Calculated properties

Crystal  Symmetry  Theory  Remark  Result
Mg4Pd3In  P4/mmm  vdW-DF-C09  -  cell volume V (8 atoms) 136.6 Å³
wurtzite AlSb  -  revPBE  -  conventional cell volume (4 atoms) 123.7 Å³; volume per atom 30.91 Å³
CdSnMg2O4  Imm2, orthorhombic  MACE-MPA-0 (machine-learned potential)  -  unit cell volume 262.3 Å³; number of formula units Z 2
Lu2PtAl3  R-3m, rhombohedral  PBEsol  -  unit cell volume (hexagonal axes, Z = 3) 325.6 Å³
KLiSn4I10  I422  MACE-MPA-0 (machine-learned potential)  -  cell volume V (32 atoms) 1277 Å³
Al3BN3P  P3m1, trigonal  r²SCAN  -  unit cell volume 87.23 Å³; number of formula units Z 1; volume per atom 10.90 Å³
WMoCSi  Pmm2  PET-MAD-S 1.6 (machine-learned potential)  -  volume of the conventional unit cell 51.68 Å³; number of atoms in the cell 4
IrCo3Si4  R3, rhombohedral  PBE  -  unit cell volume (hexagonal axes) 279.1 Å³; number of formula units Z 3
Cs2KNaOAt2  Immm, orthorhombic  SG4  -  volume of the conventional unit cell 550.9 Å³; number of formula units Z 2
MgAl2HfO6  R32, rhombohedral  PBE  -  unit cell volume (hexagonal axes, 30 atoms) 288.4 Å³
Zr2Co2Au  Immm  PET-OMat-S (machine-learned potential)  -  cell volume 165.4 Å³; number of atoms in the cell 10
TaCuAl  Imma, orthorhombic  EAM (force field)  doubtful: it relaxed to a cell whose proportions differ from the given one's by over 8%  volume of the conventional unit cell (Z = 4) 182.6 Å³; volume per atom 15.22 Å³
Ge3S2Se3Te  P3m1  rVV10  -  volume of the conventional unit cell 211.3 Å³; number of formula units Z 1
Zr2VCo2Cu  P1  r²SCAN  -  cell volume V (Z = 2) 174.1 Å³; volume per atom 14.51 Å³
TaTiC2  P4/mmm, tetragonal  WC  -  unit cell volume 42.11 Å³; number of formula units Z 1
Ca2OPo  P4/nmm, tetragonal  LDA  -  unit cell volume (Z = 2) 178.2 Å³; volume per atom 22.28 Å³
β′-MgAg  -  OFR2  -  conventional cell volume (2 atoms) 35.08 Å³; volume per atom 17.54 Å³
HfTi2Cr2N5  R3m  r²SCAN  -  unit cell volume (hexagonal axes, 30 atoms) 290.8 Å³; volume per atom 9.692 Å³
MgCdCu2Te4  I-4m2, tetragonal  PBEsol  -  unit cell volume 370.5 Å³; number of atoms in the cell 16
ZnSnN2  P-6m2, hexagonal  rev-vdW-DF2  -  unit-cell volume 60.25 Å³; number of atoms in the cell 4; volume per atom 15.06 Å³
CrRu4Ga3  I4/mmm, tetragonal  r²SCAN  -  cell volume (16 atoms) 215.2 Å³
CaLaCo4Ge4  P4/mmm  PET-OMat-S (machine-learned potential)  -  unit cell volume (Z = 1) 168.7 Å³
RhSbSe  Pmn2_1, orthorhombic  r²SCAN  -  unit cell volume (Z = 2) 124.7 Å³
PbNb6S16  Amm2, orthorhombic  PBEsol  -  unit cell volume (46 atoms) 1012 Å³
Ni4AuAl3  P4/mmm, tetragonal  r²SCAN  -  conventional cell volume (Z = 1) 98.16 Å³; volume per atom 12.27 Å³
VMo3Ga2C2  P3m1  PBEsol  -  unit cell volume (8 atoms) 101.1 Å³
Au2SnO4  C2/c  r²SCAN+rVV10  -  volume of the conventional unit cell (28 atoms) 379.1 Å³
CaSeO4  F-43m, cubic  SevenNet-l3i5 (machine-learned potential)  -  conventional cell volume 411.6 Å³; number of atoms in the cell 24; volume per atom 17.15 Å³
CdZn2TeSe2  Cm, monoclinic  PBEsol  -  unit cell volume (Z = 2) 311.4 Å³
Cd3Zn2S3Se2  R3m, rhombohedral  LDA  -  unit cell volume (hexagonal axes) 698.9 Å³; number of atoms in the cell 30
YFe2GeP  I4mm, tetragonal  r²SCAN  -  unit cell volume (10 atoms) 146.8 Å³
ZnGaNO  Pca2_1, orthorhombic  PBEsol  -  volume of the conventional unit cell 185.3 Å³; number of atoms in the cell 16